Calculated properties

| Compound | Symmetry | Method | Remark | Total magnetic moment [μB/formula unit] |
|---|---|---|---|---|
| Ca2NiMoO6 | R3, No. 146 | r2SCAN+U | the magnetic order is undecided | 2.0 |
| NaAg16Hg6RuSi8O32 | C2, No. 5 | DFT (r2SCAN) | the magnetic order is undecided | 3.00 |
| iron trifluoride | P6_322, No. 182 | r2SCAN+U | - | 0.00 |
| ScTiMoN | R3m, No. 160 | DFT (r2SCAN) | the magnetic order is undecided | 0.43 |
| Tl32BiO3(PO4)(P2O7)7 | P3m1, No. 156 | DFT (r2SCAN) | - | 0.00 |
| In2Fe2SbTe3 | Imm2, No. 44 | hybrid DFT (HSE06) | another spin order may be lower | 7.27 |
| RbIrAsO6 | P312, No. 149 | OFR2 | another spin order may be lower | 1.77 |
| Rb3Mg2FeF9 | P6_3/mmc, No. 194 | DFT (r2SCAN) | another spin order may be lower | 4.00 |
| Au2WSiTe5 | P-4m2, No. 115 | r2SCAN+rVV10 | - | 0.00 |
| La2CoNiO6 | R-3 | BLYP | - | 2.59 |
| BeNH | P4/nmm | r2SCAN+rVV10 | - | 0.00 |
| Sr2MgGe2O7 | P-42_1m, No. 113 | DFT (r2SCAN) | - | 0.00 |
| Tl2Zr4N3 | R-3m | DFT (r2SCAN) | - | 0.00 |
| ErRuAuSn | I-4m2 | DFT (r2SCAN) | another spin order may be lower | 3.10 |
| Sn2VTe4 | P-1 | DFT-PBEsol | - | 0.00 |
| YMnNi | Imma | DFT (r2SCAN) | - | 3.2 |
| CsTiBr3 | P6_3/mmc, No. 194 | DFT (LDA) | doubtful: the k-mesh, or the interpolation on it, may be too coarse; other calculations of this phase find no net moment | 1.29 |
| Ag2HgSnTeSe3 | P1, No. 1 | DFT (r2SCAN) | - | 0.00 |
| InAlVF6 | P312, No. 149 | r2SCAN+U | - | 3.00 |
| 1144-type RbCaFe4As4 | - | DFT-PBE | - | 0.00 |
| LiLuS2 | I41/amd | r2SCAN+rVV10 | - | 0.00 |
| Fe2NiAlC | P4/mmm, No. 123 | PBEsol+SOC | another spin order may be lower | 1.90 |
| FeCuZn6 | P4/mmm, No. 123 | DFT-PBEsol | not the ground state | 1.67 |
| MnAl3 | P-1, No. 2 | DFT (r2SCAN) | - | 0.00 |